r²SCAN gives a disordered solid solution of Sc0.754Y0.246N (Fm-3m, No. 225) a cell volume per atom of 12.2 A^3/atom. Meep, on r2SCAN predicts that TiCuSiAs (P4/nmm, No. 129) has a wire-grid polarizer extinction ratio at 365 nm of 37.3 dB and a wire grid polarizer transmission (365 nm) of 64 %. r²SCAN predicts that Ti59Mo27Pd14 metallic glass (remark: a learned potential made the glass) has a specific mass of 6.98 g cm⁻³. r²SCAN predicts that Hf3FeB7 (Cmcm) has a calculated energy band gap of 0.00 eV. HISS+SOC predicts that Hf2Cu2Si2AsP (P4mm, No. 99) has a cell volume per atom of 15.3 A^3/atom. r²SCAN gives AgAl7 (R-3m, No. 166) a C11 of 150 GPa, a C12 of 66.7 GPa, a C13 of 69.9 GPa, a C33 of 154 GPa, a C44 of 43.5 GPa and a C14 of 1.2 GPa. r2SCAN + spin-orbit coupling predicts that BaSrMgSb2 (Cmc21) (remark: The undoped crystal's own electrons and holes change the coefficient by 10 μV/K or more up to 10¹⁸ per cm³ at 900 K, and the second set's often at heavier doping and lower temperature too. Those values hang on the gap, and on giving electrons and holes the same relaxation time. r2SCAN usually makes a gap too narrow. HSE06 gives these bands a gap of 0.86 eV) has an undoped thermopower at 600 K with ∇T along a of -459 μV/K, an undoped thermopower at 900 K with ∇T along a of -337 μV/K, a Seebeck coefficient along b at zero doping and T = 900 K of -60 μV/K, an undoped c-axis Seebeck coefficient at 600 K of 319 μV/K and an undoped c-axis Seebeck coefficient at 900 K of 202 μV/K. r2SCAN+U predicts that BaYFe2O5 (P4/mmm) has a convex hull distance ΔE_hull of 36 meV/atom and a volumetric mass density of 6.02 g cm⁻³. HSE predicts that MgZnTe2 (Pmn21, No. 31) has a high-frequency relative permittivity of 6.04, an optical refractive index of 2.46, a birefringence of 0.039, a sub-bandgap reflectance of 0.178 and an electronic polarizability of 18.4 Å³ per formula unit. r2SCAN+rVV10 gives amorphous 48.9SiO2–23.7Nb2O5–20.1Ta2O5–7.2PbO (mol%) (remark: a learned potential made the glass; this method failed its lab check; its conductivities tend to be low) an Allen–Feldman thermal conductivity κAF at T = 600 K of 0.747 W/(m·K). r2SCAN+U predicts that CsBaCr3F12 (C2/c, No. 15) has a ΔEf of -3.31 eV per atom. rev-vdW-DF2 predicts that Zr3SSe2Te3 (P3m1, No. 156) has a ΔEf of -1.18 eV per atom.